Computed values

With r²SCAN, we obtain for Sr2ScSbO6 (P21/c) an energy spacing of the two uppermost valence bands of 0.00 eV. With r2SCAN+rVV10 with HSE06 band edges, we obtain for a F self-interstitial (F_i) in Sc2CF2 (P-3m1) (growth conditions giving the lowest defect formation energy) (remark: further charges may be stable) a formation energy for E_F in the middle of the band gap of 2.04 eV. Calculations on Si incorporated on the C sublattice (SiC) in orthorhombic W2C (site fraction 1/8) with SCAN+rVV10 (remark: doubtful: it includes the strain energy of another functional's geometry) yield a ΔE_sub of 3.48 eV. Calculations on TiCuZnCd (Pmmm) (in the TiCuZnAl lattice) with PET-OMAD-S (machine-learned potential) (remark: without LO-TO splitting) yield a highest Γ-point phonon frequency of 302 cm⁻¹. Calculations on KHClI (Pm) (at 8 GPa) with PBEsol yield a lowest zone-centre optic mode frequency (negative when imaginary) of 61.04 cm⁻¹, a mean clamped-ion dielectric constant of 3.906 and a long-wavelength refractive index n_∞ averaged over polarisation directions of 1.976. With r²SCAN, we obtain for Zr5CuPb3 (P63/mcm) a Fermi-level DOS projected onto Zr 4d orbitals (per eV per Zr atom) of 1.05, a Fermi-level DOS projected onto Cu 3d orbitals (per eV per Cu atom) of 0.11, a Fermi-level DOS projected onto Pb 6s orbitals (per eV per Pb atom) of 0.009 and a Fermi-level DOS projected onto Pb 6p orbitals (per eV per Pb atom) of 0.10. Calculations on a Mg–La defect pair (MgHf–LaHf) in HfO2 (Pca21) with PBE0 (remark: the host may rearrange around La_Hf–Mg_Hf(+2); the host may rearrange around La_Hf–Mg_Hf(+1)) yield an E(+2/+1) - E_VBM of 0.74 eV. Calculations on Co2Pd (Pnma) with r²SCAN yield a formation energy per atom of 0.06 eV atom⁻¹. Calculations on Ba3Lu4O9 (R3) (temperature: 300) with Boltzmann equation in PBEsol yield a mean frequency-normalised phonon broadening at 300 K from Boltzmann transport with the PBEsol functional of 8.02 %. Calculations on VMnZn (I4mm) with PBEsol yield a θ_D from elastic constants of 467.2 K. With r²SCAN, we obtain for PdAg9Au2 (P4/mmm) a formation energy per atom of -0.07 eV atom⁻¹. With r²SCAN, we obtain for ScCoRh2C (P4/mmm) a formation energy per atom of -0.41 eV atom⁻¹. Calculations on F-43m GaP(110) on F-43m ZnS(110) with r2SCAN+rVV10 yield a work of separation (WoS) of 1.67 J m-2, a shortest interatomic distance across the interface of 2.32 Å and an interfacial dipole of 0.04 eV. With r²SCAN, we obtain for the (321) facet of A15 Zr3Sn a surface energy of 1.63 J m-2. With r2SCAN+rVV10, we obtain for Ba3Ni (Cmmm) (remark: elastically unstable) a ρ of 4.11 g/cc. With r2SCAN+rVV10, we obtain for P42/nmc ZrO2(001) on P21/c TaON(100) a work of interfacial separation of 3.09 J m-2, a shortest interatomic distance across the interface of 2.03 Å and an interfacial dipole of -0.71 eV. With r2SCAN+D3(BJ), we obtain for ordered In0.5Ga0.5BiS (Cm) ([001]–[010] shear strain: +3.38%) a mean nearest-neighbour (NN) spacing of 2.541 Å, a shortest bond length from Ga to its first coordination sphere of 2.365 Å and a maximum distance from Ga to its first-shell neighbors of 2.694 Å. With r2SCAN+rVV10, we obtain for PdIn2 (Fm-3m) a bulk modulus B of 96 GPa. Calculations on ordered MgGa1.5Al1.5 (Pmmm) with r²SCAN yield a V_zz(Mg) of 0.09 ×10²¹ V/m², a (V_xx − V_yy)/V_zz at the Mg site of 0.36, a magnitude of C_Q(Mg) of 0.420 MHz and a highest zero-field quadrupole resonance frequency of the Mg nuclei of 0.123 MHz. Calculations on P213 CoSi(100) on F-43m InP(100), fit 2 with r2SCAN+rVV10 yield a shortest interatomic distance across the interface of 2.21 Å and an interfacial dipole of -0.861 eV. With r²SCAN, we obtain for RuSeS (P213) (at 300 K) a 50% quantile of the κ_L-weighted phonon frequency distribution for a 100 nm grain size of 106 cm⁻¹ and a 90% quantile of the κ_L-weighted phonon frequency distribution for a 100 nm grain size of 173 cm⁻¹. Calculations on amorphous Zn56Ge24In20 oxide with r2SCAN+rVV10 (remark: a learned potential made the glass) yield a vibrational specific heat (harmonic, T = 500 K) of 0.533 kJ/(kg K) and a vibrational specific heat (harmonic, T = 600 K) of 0.550 kJ/(kg K). With r²SCAN, we obtain for Y2Ni2Ag (Cmmm) a G-modulus of 25.5 GPa, a Young modulus of 69.5 GPa, a negative ratio of transverse to axial strain of 0.36, a ρ of 6.87 g/cc, a bulk modulus of 82.7 GPa and a Ranganathan–Ostoja-Starzewski anisotropy index of 0.57. Calculations on GeSe monolayer/Zr(0001) with r2SCAN+rVV10 with HSE06 band edges (remark: the sheet didn't stay whole; this method failed a lab check: a barrier's change between two contacts, against spectra) yield an E_c − E_F at the interface of 1.17 eV and an E_F − E_v at the interface of 0.696 eV.